Simulation summary

1. CoCuPtAl2 (Pmn21), 2 + 2 superlattice: r2SCAN volume 13.1 Å³ per atom
2. Rb2NpP2O8 (P-3, No. 147): r2SCAN volume 18.1 Å³ per atom
3. SrNa2SbH (P4/mmm, No. 123): rev-vdW-DF2 volume 23.7 Å³ per atom
4. Au3VTi4 (P4/mmm, No. 123): r2SCAN volume 16.6 Å³ per atom
5. Li5La (F-43m, No. 216): PBEsol volume 22.5 Å³ per atom
6. Mo0.872Sn0.128S2 (R3m, No. 160), random solid solution: r²SCAN+rVV10 volume 18.7 Å³ per atom
7. Fe6OF11 (P1, No. 1): r²SCAN+U volume 12.0 Å³ per atom
8. LuNaSe2 (R-3m, No. 166): mBEEF volume 24.3 Å³ per atom